DFT results

## Bi2ScAlO6 [No. 146]
GGA-PBEsol results
remark: doubtful
orientationally averaged effective hole mass (harmonic average): 1.966 mₑ

## RbNaMgSe2 [No. 119]
mBEEF results
orientationally averaged effective hole mass (harmonic average): 1.385 mₑ